Calculated properties

According to r2SCAN meta-GGA, BaSrCeFeO6 (I-4m2) has a conventional cell volume of 285.2 Å³ and a number of atoms in the cell of 20. According to r2SCAN meta-GGA, FePbF6 (R-3) has a conventional cell volume (hexagonal axes, Z = 3) of 430.2 Å³ and a volume per atom of 17.93 Å³. According to r²SCAN+U, Li2Zn6MnFeO8(CO3)2 (P1) has a conventional cell volume (26 atoms) of 290.4 Å³. At the DFT-LDA level, Zn2Si2P3As (C2) shows a conventional cell volume (16 atoms) of 303.4 Å³. According to PBE+D3(BJ), In4Se3S (R3m) has a conventional cell volume (hexagonal axes, 24 atoms) of 684.6 Å³. At the r2SCAN meta-GGA level, NbCrPt5 (C2/m) shows a conventional cell volume (28 atoms) of 429.5 Å³. At the DFT (PBEsol) level, scheelite-type lead tungsten oxide shows a conventional cell volume of 355.5 Å³, a number of atoms in the cell of 24 and a volume per atom of 14.81 Å³. At the PBE0 level, Ba2BiFeS5 (Pnma) shows a conventional cell volume (36 atoms) of 982.8 Å³. According to r²SCAN+rVV10, CsTl2ZnBr5 (I4/mcm) has a conventional cell volume of 1176 Å³ and a number of atoms in the cell of 36. According to r2SCAN meta-GGA, Ti2RhSn (P4/mmm) has a conventional cell volume (4 atoms) of 66.92 Å³ and a volume per atom of 16.73 Å³. According to r2SCAN meta-GGA, Sr2Cu3AuSb4 (P-4m2) has a conventional cell volume of 232.3 Å³ and a number of atoms in the cell of 10. According to r²SCAN+rVV10, Pd6AuBi (Fm-3m) has a conventional cell volume (32 atoms) of 513.6 Å³. At the SCAN level, AlB2-type yttrium disilicide shows a conventional cell volume (Z = 1) of 56.88 Å³. According to r²SCAN+U, Y2VO5 (P212121) has a conventional cell volume (32 atoms) of 407.7 Å³. According to r²SCAN+rVV10, KSc2AsS2 (P-3m1) has a conventional cell volume (6 atoms) of 131.9 Å³. According to r²SCAN+rVV10, CsV2S3 (Cmcm) has a conventional cell volume (24 atoms) of 618.7 Å³ and a volume per atom of 25.78 Å³. At the PET-OMat-S+D3(BJ) (machine-learned potential) level, RbK2Cu3P2 (R-3m) shows a conventional cell volume (hexagonal axes, Z = 3) of 542.5 Å³. According to DFT (PBEsol), La2SnSb2Se3 (P4/nmm) has a conventional cell volume of 431.4 Å³ and a number of atoms in the cell of 16. According to DFT-LDA, CaCuO2 (P4/mmm) has a conventional cell volume of 44.61 Å³ and a number of formula units Z of 1. At the r2SCAN meta-GGA level, Fe2PtB (Cmcm) shows a conventional cell volume of 179.7 Å³, a number of atoms in the cell of 16 and a volume per atom of 11.23 Å³. At the r2SCAN meta-GGA level, Sc3BiSb2 (P-3m1) shows a conventional cell volume of 156.1 Å³, a number of atoms in the cell of 6 and a volume per atom of 26.01 Å³. At the r²SCAN+D3(BJ) level, C7H9NO2S (P1) shows a conventional cell volume (Z = 2) of 377.1 Å³ and a volume per atom of 9.427 Å³. According to DFT (PBEsol), Ni2GaAl2 (P3m1) has a conventional cell volume (5 atoms) of 67.18 Å³. According to HSE06 hybrid DFT, Ag2ZnSnO4 (Pc) has a conventional cell volume of 245.4 Å³ and a number of formula units Z of 2.